First-principles data

Task: estimate the HSE06+BSE result for low quartz (SiO₂) (+1.2% shear strain between [11-20] and [0001]).
Answer: binding energy E_bind of the lowest momentum-direct exciton 1.236 eV, reflectance at 589 nm 5.257 % and refractive index n (λ = 589 nm) 1.595
When unstrained SiO2 (quartz, P3121) is measured, the refractive index is 1.553 (at 589.3 nm, 293 K). When unstrained SiO2 (α-quartz, P3121) is measured, the exciton binding energy is 0.6 eV (single crystal, approximate, absorption edge minus first exciton peak).